Simulation summary

Calculations on chalcopyrite MgP2Si with G0W0@r2SCAN yield a calculated smallest vertical QP gap minus fundamental QP gap (G₀W₀ without e–h interaction) of 0.00 eV.